DFT results

Task: estimate the DFT-PBEsol result for As2Mn2Sr (No. 164) (remark: not the ground state).
Answer: unit-cell volume (5 atoms) 98.02 Å³

Q: What does DFT-PBEsol give for BaCoSiO4 (Cc)?
A: The unit-cell volume is 410.2 Å³, the number of atoms in the cell is 28 and the volume per atom is 14.65 Å³.

Task: estimate the r2SCAN+U result for CrAs2O7 (P1).
Answer: unit-cell volume 119.0 Å³ and number of atoms in the cell 10

Task: estimate the DFT-r2SCAN result for CGeSi4Sn2 (No. 35).
Answer: unit-cell volume 330.8 Å³, number of formula units Z 2 and volume per atom 20.68 Å³

Q: What does PET-OMat-S (machine-learned potential) give for Fe2InTi2 (No. 127)?
A: The unit-cell volume (10 atoms) is 153.9 Å³.

Task: estimate the PET-OMat-S (machine-learned potential) result for AlAs3Ga4N2 (No. 160).
Answer: unit-cell volume (hexagonal axes) 549.7 Å³ and number of formula units Z 3

Task: estimate the PET-OMat-S (machine-learned potential) result for AuI2Rb3 (No. 139).
Answer: unit-cell volume (12 atoms) 605.9 Å³

Q: What does DFT-r2SCAN give for FeNbPt6 (No. 123)?
A: The unit-cell volume is 121.4 Å³ and the number of atoms in the cell is 8.